Computed values

Task: estimate the r²SCAN result for wurtzite CdSe.
Answer: volume of the conventional unit cell 115.7 Å³ and number of atoms in the cell 4

Q: What does GGA-PBEsol give for orthorhombic Li$_{2}$TiO$_{3}$ (Cmmm, no. 65)?
A: The volume of the conventional unit cell (12 atoms) is 109.6 Å³ and the volume per atom is 9.134 Å³.

Task: estimate the r2SCAN+D3(BJ) result for monoclinic WMoS$_{2}$Se$_{2}$ (Pm, no. 6).
Answer: volume of the conventional unit cell (12 atoms) 230.1 Å³

Q: What does r²SCAN give for triclinic AuInHfO$_{5}$ (P1, no. 1)?
A: The volume of the conventional unit cell is 218.9 Å³, the number of atoms in the cell is 16 and the volume per atom is 13.68 Å³.

Task: estimate the r²SCAN result for Cr2S3 (R-3c).
Answer: volume of the conventional unit cell (hexagonal axes, Z = 6) 513.3 Å³ and volume per atom 17.11 Å³

Task: estimate the r2SCAN+rVV10 result for Hf2Ta2C3Se2 (P-3m1).
Answer: volume of the conventional unit cell 136.2 Å³, number of formula units Z 1 and volume per atom 15.13 Å³

Task: estimate the GGA-PBE result for trigonal AuCuSb$_{2}$ (P$\bar{3}$m1, no. 164).
Answer: volume of the conventional unit cell (Z = 1) 87.96 Å³

Q: What does PET-OMat-S (machine-learned potential) give for TiAl2 (Cmmm)?
A: The volume of the conventional unit cell is 191.2 Å³ and the number of atoms in the cell is 12.

Task: estimate the AM05 result for cubic MgYAuPb (F$\bar{4}$3m, no. 216).
Answer: volume of the conventional unit cell 362.6 Å³, number of atoms in the cell 16 and volume per atom 22.66 Å³

Task: estimate the r²SCAN result for half-Heusler ZrPdPb.
Answer: volume of the conventional unit cell (Z = 4) 267.0 Å³

Task: estimate the GGA-PBEsol result for monoclinic Sr$_{2}$CN$_{2}$BrI (Cm, no. 8).
Answer: volume of the conventional unit cell (Z = 2) 345.0 Å³ and volume per atom 24.65 Å³

Q: What does r²SCAN give for orthorhombic LaRhTe (Pnma, no. 62)?
A: The volume of the conventional unit cell (12 atoms) is 298.1 Å³ and the volume per atom is 24.84 Å³.

Q: What does GGA-PBEsol give for Fe3Si4 (C2/m)?
A: The volume of the conventional unit cell (14 atoms) is 173.0 Å³.

Task: estimate the LDA+U result for cubic TbTl$_{3}$ (Pm$\bar{3}$m, no. 221) (remark: not the ground state).
Answer: volume of the conventional unit cell 98.53 Å³ and number of atoms in the cell 4

Q: What does MACE-MPA-0 (machine-learned potential) give for monoclinic W$_{2}$TaGeSi$_{5}$ (Cm, no. 8)?
A: The volume of the conventional unit cell is 253.1 Å³ and the number of atoms in the cell is 18.

Q: What does r²SCAN give for Cd3MgS2Te2 (Pmm2)?
A: The volume of the conventional unit cell is 235.1 Å³, the number of atoms in the cell is 8 and the volume per atom is 29.38 Å³.